Computed values

[DFT-r2SCAN] CuGaOS [P21/c], neutral vacancy on the S sublattice (V_S): change in net spin moment caused by a single vacancy = 0.00 μB
[DFT-PBEsol] Y2In intermetallic [P63/mmc], neutral vacancy on the In sublattice (V_In): change in net spin moment caused by a single vacancy = 0.00 μB
[DFT-r2SCAN] HfNb2C2 (hafnium niobium carbide) [Immm], neutral vacancy on the C sublattice (V_C): change in net spin moment caused by a single vacancy = 0.00 μB
[DFT-r2SCAN] ThPt2Zn4 intermetallic [P42/mnm], neutral vacancy on the Zn sublattice (V_Zn): change in net spin moment caused by a single vacancy = 0.00 μB